First-principles data

Zn2CrWO6 in P2_1/c, monoclinic by r2SCAN+U → elastic constant C44 73.5 GPa, elastic constant C55 91.1 GPa, elastic constant C66 117 GPa, elastic constant C15 4.3 GPa, elastic constant C25 -4.7 GPa, elastic constant C35 -1.0 GPa
TiTa3B4 in Pmm2 by r2SCAN meta-GGA → elastic constant C11 565 GPa, elastic constant C12 167 GPa, elastic constant C13 135 GPa, elastic constant C22 521 GPa, elastic constant C23 142 GPa, elastic constant C33 548 GPa
Y4Rh2Zn5 in P2/m, monoclinic by r2SCAN meta-GGA → elastic constant C46 -0.2 GPa
RbInF4·2H2O in C2/c, monoclinic by r2SCAN meta-GGA → elastic constant C44 6.4 GPa, elastic constant C55 11.1 GPa, elastic constant C66 13.3 GPa, elastic constant C15 7.8 GPa, elastic constant C25 -0.5 GPa, elastic constant C35 2.3 GPa